Computed values

tetragonal NbPd (P4/mmm) by r2SCAN → unit cell volume (2 atoms) 32.18 Å³
Zn6SeS2Te3 (P31m) by PBEsol → volume of the unit cell (12 atoms) 287.6 Å³
triclinic BaCuO4 (P-1) by LDA+U → unit cell volume (12 atoms) 161.5 Å³
trigonal Li6Pb5Al (P3m1) by PET-MAD-S 1.6 (machine-learned potential) → unit cell volume (12 atoms) 263.2 Å³, volume per atom 21.94 Å³
In3Al5P6As2 (R3m) by PBEsol → cell volume V (hexagonal axes, 48 atoms) 1096 Å³
trigonal TaMoS2Se2 (P3m1) by PBE+D3(BJ) → conventional cell volume (6 atoms) 115.4 Å³, volume per atom 19.24 Å³
cubic TaPt3 (Pm-3m) by HSE06 → cell volume (4 atoms) 62.15 Å³, volume per atom 15.54 Å³
orthorhombic In3Ga2As5 (Imm2) by SevenNet-l3i5 (machine-learned potential) → volume of the conventional unit cell 544.2 Å³, number of formula units Z 2
tetragonal VCo9Al2 (P4/mmm) by r2SCAN → conventional cell volume (12 atoms) 136.1 Å³
tetragonal TaCo2Al (P4/mmm) by r2SCAN+rVV10 → unit-cell volume (Z = 1) 49.89 Å³
cubic Au2NiSn (Fm-3m) by LDA → cell volume V (Z = 4) 257.7 Å³, volume per atom 16.11 Å³
tetragonal copper(I) orthovanadate (I-42m) by r2SCAN → volume of the unit cell 183.6 Å³, number of formula units Z 2